Calculations on CuAu2VTe4 [P-42m] with r2SCAN+rVV10 yield a K0 of 34 GPa. Calculations on Co3Pt2Cu3 [P4mm] with r2SCAN meta-GGA yield a K0 of 194 GPa. With r2SCAN meta-GGA, we obtain for tetragonal MoPd3Pt4 [I4/mmm, #139] a K0 of 239 GPa. With GGA-PBEsol, we obtain for cubic Sc4N3 [Pm-3m, #221] a K0 of 175 GPa.